crystal & symmetry & case & functional & remark & result & experimental value \\
\hline
Li4Ta3NbO12 & Im-3m & - & GGA-PBEsol & - & frequency of the lowest Γ-point optical mode (negative values denote imaginary frequencies) -224.5 cm^-1; average high-frequency dielectric constant 5.449; n∞ (orientational average) 2.334; optical anisotropy Δn (ne − no) 0.000 & - \\
chalcopyrite-type ZnGeP2 & - & under biaxial strain of -0.5% in the (001) plane & r²SCAN & - & frequency of the lowest Γ-point optical mode (negative values denote imaginary frequencies) 101.4 cm^-1; average high-frequency dielectric constant 10.55; n∞ (orientational average) 3.248 & unstrained ZnGeP2 (I-42d): refractive index 3.14 (at 2300 nm); unstrained ZnGeP2 (chalcopyrite, I-42d): electronic permittivity 10.07 \\
SrAl2Ge2O8 & P-3 & - & rigid-ion Morse (force field) & - & frequency of the lowest Γ-point optical mode (negative values denote imaginary frequencies) 96.24 cm^-1 & - \\
francium lithium sulfide (FrLi3S2) & P-3m1, no. 164 & +2% biaxial strain in (10-10), no Poisson relaxation & r²SCAN & - & frequency of the lowest Γ-point optical mode (negative values denote imaginary frequencies) 13.32 cm^-1; average high-frequency dielectric constant 2.707; n∞ (orientational average) 1.645 & - \\
L12 Pd3Cr & - & - & HSEsol & not the ground state & frequency of the lowest Γ-point optical mode (negative values denote imaginary frequencies) 140.4 cm^-1 & - \\
Ga2In2AsSb3 & Pmm2, no. 25 & - & GGA-PBEsol & - & frequency of the lowest Γ-point optical mode (negative values denote imaginary frequencies) 37.74 cm^-1; average lattice thermal conductivity at 300 K 9.317 W/(m K); orientation-averaged phonon thermal conductivity at 300 K for isotopically pure material 9.378 W/(m K) & - \\
CaSiF6 & Fm-3m, no. 225 & - & vdW-DF-cx & - & frequency of the lowest Γ-point optical mode (negative values denote imaginary frequencies) -88.73 cm^-1 & - \\
SrMgAg2In2 & P-3m1 & - & GGA-PBEsol & - & frequency of the lowest Γ-point optical mode (negative values denote imaginary frequencies) 51.82 cm^-1; phonon-induced electrical resistivity parallel to the basal plane at 300 K 12.61 micro-ohm cm; ρc (phonon-limited, 300 K) 53.88 micro-ohm cm; electron-phonon coupling constant λ 0.450; 300 K electron mean free path 9.501 nm & - \\
PbSnSi2O8 & Cmm2, no. 35 & - & r²SCAN & - & frequency of the lowest Γ-point optical mode (negative values denote imaginary frequencies) 108.0 cm^-1 & - \\
magnesium beryllium phosphide (MgBe2P2) & P-3m1, no. 164 & - & PET-OMat-S (machine-learned potential) & - & frequency of the lowest Γ-point optical mode (negative values denote imaginary frequencies) 158.4 cm^-1; average lattice thermal conductivity at 300 K 12.90 W/(m K); lattice thermal conductivity perpendicular to the c axis at 300 K 14.18 W/(m K); phonon thermal conductivity along the c-axis at 300 K 10.33 W/(m K); orientation-averaged phonon thermal conductivity at 300 K for isotopically pure material 13.26 W/(m K) & - \\
chalcopyrite MgSiN2 & - & - & GGA-PBEsol & - & frequency of the lowest Γ-point optical mode (negative values denote imaginary frequencies) 289.9 cm^-1; average high-frequency dielectric constant 4.522; n∞ (orientational average) 2.127; optical anisotropy Δn (ne − no) 0.074 & - \\
Li2AgBiBr6 & R3 & - & r²SCAN & - & frequency of the lowest Γ-point optical mode (negative values denote imaginary frequencies) 39.85 cm^-1; average high-frequency dielectric constant 4.408; n∞ (orientational average) 2.099; optical anisotropy Δn (ne − no) -0.002 & - \\
ZnMgGe2P4 & I-4, no. 82 & lattice parameters set to MgCdGe2P4 values & GGA-PBEsol & - & frequency of the lowest Γ-point optical mode (negative values denote imaginary frequencies) 97.05 cm^-1 & - \\
SnSiC & P-3m1 & - & PET-OMat-S (machine-learned potential) & - & frequency of the lowest Γ-point optical mode (negative values denote imaginary frequencies) 73.26 cm^-1 & - \\
Pb5SSe4 & I4/m & - & PET-OMat-S (machine-learned potential) & - & frequency of the lowest Γ-point optical mode (negative values denote imaginary frequencies) -34.26 cm^-1 & - \\
AgCaI5Br & P1, no. 1 & lattice parameters set to SrAgI5Br values & r²SCAN & doubtful: it relaxed to a cell whose proportions differ from the given one's by over 8% & frequency of the lowest Γ-point optical mode (negative values denote imaginary frequencies) 24.49 cm^-1 & - \\
gallium aluminum bismuth antimonide (Ga3Al2Bi3Sb2) & C2, no. 5 & +2.4% biaxial strain in (001), no Poisson relaxation & SevenNet-l3i5 (machine-learned potential) & - & frequency of the lowest Γ-point optical mode (negative values denote imaginary frequencies) 50.45 cm^-1 & - \\
cadmium lead selenide (CdPb3Se4) & I-42m, no. 121 & - & optB88-vdW & - & frequency of the lowest Γ-point optical mode (negative values denote imaginary frequencies) 12.51 cm^-1 & - \\
rubidium silver thorium oxide (Rb2Ag2ThO4) & C2/m, no. 12 & - & GGA-PBEsol & - & frequency of the lowest Γ-point optical mode (negative values denote imaginary frequencies) 49.03 cm^-1; average high-frequency dielectric constant 4.445; n∞ (orientational average) 2.108 & - \\
HfTaNi4Si4 & Cmmm & at 10 GPa & PET-OMAD-S (machine-learned potential) & - & frequency of the lowest Γ-point optical mode (negative values denote imaginary frequencies) 93.35 cm^-1 & - \\
Zr2N2Se & P6_3/mmc, no. 194 & - & PET-OMAD-S+D3(BJ) (machine-learned potential) & - & frequency of the lowest Γ-point optical mode (negative values denote imaginary frequencies) 78.87 cm^-1 & - \\
NbIrCo2 & P4/mmm & +1.6% biaxial strain in the (110) plane & HSEsol & - & frequency of the lowest Γ-point optical mode (negative values denote imaginary frequencies) 150.2 cm^-1 & - \\
CdSiP2 & I-42d, no. 122 & - & BLYP & - & frequency of the lowest Γ-point optical mode (negative values denote imaginary frequencies) 69.95 cm^-1 & - \\
CdPbS2 & R3m & - & GGA-PBEsol & - & frequency of the lowest Γ-point optical mode (negative values denote imaginary frequencies) -25.05 cm^-1 & - \\